When BiAmO2Cl2 in P4mm is calculated with r²SCAN, the effective density of states in the valence band at 300 K is 1.6e+21 per cm³, the VB1–VB2 splitting in the spin channel of the VBM is 0.00 eV and the energy offset to the valence-band maximum of the other spin channel is 1.35 eV.
We ran r²SCAN+U on monoclinic CaNiTi2O6 in C2/c and found that its effective density of states in the valence band at 300 K is 2.2e+20 per cm³, its VB1–VB2 splitting in the spin channel of the VBM is 0.13 eV and its energy offset to the valence-band maximum of the other spin channel is 0.41 eV.
When cubic CrAsTe in P2_13 is calculated with r²SCAN, the effective density of states in the valence band at 300 K is 3.2e+19 per cm³, the VB1–VB2 splitting in the spin channel of the VBM is 0.24 eV and the energy offset to the valence-band maximum of the other spin channel is 0.17 eV.
When triclinic Li2PbNpCl8 in P-1 is calculated with r²SCAN+rVV10, the effective density of states in the valence band at 300 K is 8.4e+19 per cm³, the VB1–VB2 splitting in the spin channel of the VBM is 0.13 eV and the energy offset to the valence-band maximum of the other spin channel is 0.44 eV.